Simulation summary

Task: estimate the r2SCAN+D3(BJ) result for Hf2ZrTiSe8 [P2] (+0.8% biaxial strain in the (100) plane).
Answer: distance from Ti to its farthest first-shell neighbor 2.593 Å and out-of-plane strain normal to (100) -0.358 %